Computed values

When Pu2H2I3Br [P3m1] is calculated with r2SCAN+rVV10, the unit cell volume is 213.0 Å³ and the number of atoms in the cell is 8.
We ran PBEsol on Ni7Cu2 [P-31m] and found that its unit cell volume (9 atoms) is 95.05 Å³.